LuVO4 (P4/nbm) / r2SCAN / elastic constant (C11): 233 GPa / elastic constant (C12): 108 GPa / elastic constant (C13): 123 GPa / elastic constant (C33): 324 GPa / elastic constant (C44): 48.0 GPa / elastic constant (C66): 58.6 GPa
KNaTiO3 (C2/c), mobile holes (h⁺) / r²SCAN + spin-orbit coupling / Seebeck coefficient at 900 K (doping 1e+18 per cm³): 826 μV/K / Seebeck coefficient at 900 K (doping 1e+19 per cm³): 628 μV/K / Seebeck coefficient at 900 K (doping 1e+20 per cm³): 430 μV/K / Seebeck coefficient at 900 K (doping 1e+21 per cm³): 241 μV/K
C4O4N4Cl2 (P21/c) / r²SCAN+rVV10 / energy above hull: 775 meV/atom / cohesive energy: 4.46 eV/atom / density: 2.07 g/cm³
orthorhombic PdSe2(001)/monoclinic ZrSe3(101) junction / r²SCAN+rVV10 with HSE06 band edges / valence offset (film less substrate): 0.50 eV
double perovskite Sr2InOsO6 / HSE06 / calculated band gap: 2.5 eV
Nd2O2S (P-3m1) / r2SCAN (remark: 4f moments left out) / net magnetic moment: 0.0 μB per atom
Rb2NaAsCl6 (I4/m) / HSE06 / calculated least direct gap: 4.25 eV / calculated band gap with spin-orbit coupling: 4.04 eV
CaTaNbO6 (P-31c), electrons / HSE06 + spin-orbit coupling / Seebeck coefficient at 300 K (doping 1e+18 per cm³): -702 μV/K / Seebeck coefficient at 300 K (doping 1e+19 per cm³): -504 μV/K / Seebeck coefficient at 300 K (doping 1e+20 per cm³): -309 μV/K / Seebeck coefficient at 300 K (doping 1e+21 per cm³): -133 μV/K
Ba2BiV2O7(PO4) (P21/c) / r2SCAN / electrons per atom (filled shells, V 3d): 3.0 / band centre from the valence band top (filled shells, V 3d): -3.07 eV / electrons per atom (filled shells, P 3p): 1.1 / band centre from the valence band top (filled shells, P 3p): -4.56 eV / electrons per atom (filled shells, O 2p): 5.0 / band centre from the valence band top (filled shells, O 2p): -2.17 eV
CaGa2As2 (P63/mmc) / HSE06 / calculated band gap: 0.5 eV
La2Pd2Au3 (C2/m) / r2SCAN / shear modulus: 26.2 GPa / Young's modulus: 72.3 GPa / Poisson ratio: 0.38 / density: 11.8 g/cm³ / hydrostatic bulk modulus: 101 GPa / universal anisotropy index: 0.98
amorphous Zr33.33O66.67, Fe_Zr center / HSE06 (remark: this method missed its lab check; a learned potential made the glass; only 2 of 6 sites gave a value) / standard deviation over sites of the vertical level above valence band (charge 0 to +1): 0.23 eV